Computed values

Q: What does optB88-vdW give for Sb2S3 [R-3m]?
A: The unit cell volume (hexagonal axes) is 377.4 Å³ and the number of atoms in the cell is 15.

Task: estimate the r2SCAN result for V3O5F [Pmn2_1].
Answer: unit cell volume 182.7 Å³, number of formula units Z 2 and volume per atom 10.15 Å³

Q: What does PBE give for Pb4Ni4Ba3 [I-43m]?
A: The unit cell volume is 566.7 Å³ and the number of atoms in the cell is 22.

Q: What does BLYP give for AsGa2AlP4 [P-4m2]?
A: The unit cell volume is 189.9 Å³, the number of atoms in the cell is 8 and the volume per atom is 23.74 Å³.

Task: estimate the PBEsol result for NiPd2 [Immm].
Answer: unit cell volume 80.02 Å³, number of atoms in the cell 6 and volume per atom 13.34 Å³

Q: What does MACE-MPA-0 (machine-learned potential) give for PbCr [P2_13] (remark: not the ground state)?
A: The unit cell volume (Z = 4) is 176.0 Å³.

Q: What does PBEsol give for Al2CoNi [P4/mmm]?
A: The unit cell volume is 45.99 Å³, the number of atoms in the cell is 4 and the volume per atom is 11.50 Å³.

Q: What does HSE06 give for PdKNa2Cl5F [Cm]?
A: The unit cell volume is 489.8 Å³ and the number of atoms in the cell is 20.

Task: estimate the r²SCAN+rVV10 result for ErScBi2 [P-3m1].
Answer: unit cell volume 116.2 Å³ and number of atoms in the cell 4

Task: estimate the PBEsol result for Pb2Ir2Mg [Pmmn].
Answer: unit cell volume (Z = 2) 201.2 Å³

Q: What does r2SCAN give for MnBiO3 [R3] (remark: not the ground state)?
A: The unit cell volume (hexagonal axes, 30 atoms) is 369.1 Å³ and the volume per atom is 12.30 Å³.

Q: What does r2SCAN give for CoPb2NaO6 [P6_3/mcm]?
A: The unit cell volume (Z = 2) is 301.8 Å³.